1. ThSi2 (space group P6/mmm): DFT-LDA cell volume 59.14 Å³, number of formula units Z 1
2. orthorhombic MgNiSi (space group No. 63): DFT (PBEsol) cell volume 319.2 Å³, number of formula units Z 8
3. orthorhombic Ru3Co2RhAl6 (space group No. 65): PET-OMat-S (machine-learned potential) cell volume 311.3 Å³, number of atoms in the cell 24, volume per atom 12.97 Å³
4. orthorhombic vanadium(II) oxide (space group No. 59): r2SCAN meta-GGA cell volume (Z = 2) 38.96 Å³, volume per atom 9.740 Å³
5. 1T-moly disulfide: r2SCAN+rVV10 cell volume 53.58 Å³, number of atoms in the cell 3, volume per atom 17.86 Å³
6. tetragonal Be4EuCo4 (space group No. 137): PBE+U cell volume 210.4 Å³, number of formula units Z 2, volume per atom 11.69 Å³
7. tetragonal Fe5Pt4Ni (space group No. 123): DFT (PBEsol) cell volume (Z = 1) 129.3 Å³
8. NaMn2O3(OH) (space group Cmc21): r2SCAN+U+rVV10 cell volume 314.2 Å³, number of atoms in the cell 32
9. triclinic Al2SnI4Br2 (space group No. 1): HSE06+D3 cell volume 367.9 Å³, number of formula units Z 1
10. La2Pd5Si2 (space group P4/mmm): r2SCAN meta-GGA cell volume 166.5 Å³, number of atoms in the cell 9, volume per atom 18.50 Å³
11. orthorhombic Hf2Pd2SiGe3 (space group No. 38): DFT (PBEsol) cell volume (16 atoms) 268.1 Å³
12. K3SmAs2S8 (space group C2/c): r2SCAN meta-GGA cell volume (Z = 4) 1577 Å³, volume per atom 28.16 Å³
13. orthorhombic CaZnSi (space group No. 74): SG4 cell volume 217.9 Å³, number of atoms in the cell 12
14. rhombohedral InGa5B2N8 (space group No. 160): HISS+SOC cell volume (hexagonal axes) 492.8 Å³, number of atoms in the cell 48
15. NaCl-type rubidium iodide: r2SCAN meta-GGA cell volume 405.3 Å³, number of atoms in the cell 8
16. rhombohedral Au6TeO6 (space group No. 148): DFT (PBEsol) cell volume (hexagonal axes, Z = 3) 594.4 Å³
17. monoclinic NaScMn4As4 (space group No. 12): DFT (PBEsol) cell volume (20 atoms) 310.8 Å³, volume per atom 15.54 Å³
18. tetragonal SnPb4S2Te3 (space group No. 107): DFT (PBEsol) cell volume (Z = 2) 600.7 Å³
19. orthorhombic Au8Ag3Ga2 (space group No. 65): DFT (PBEsol) cell volume 475.5 Å³, number of formula units Z 2
20. trigonal CdHg2S3 (space group No. 156): DFT-LDA cell volume 143.1 Å³, number of formula units Z 1
21. monoclinic Ta2Nb3N5 (space group No. 12): r2SCAN meta-GGA cell volume 215.3 Å³, number of formula units Z 2
22. V6CrRu (space group P4/mmm): OFR2 cell volume 101.9 Å³, number of formula units Z 1
23. tetragonal LiBSe2 (space group No. 122): MACE-MPA-0 (machine-learned potential) cell volume 289.9 Å³, number of formula units Z 4
24. monoclinic CsNaLa2O4 (space group No. 6): r2SCAN+rVV10 cell volume 159.8 Å³, number of formula units Z 1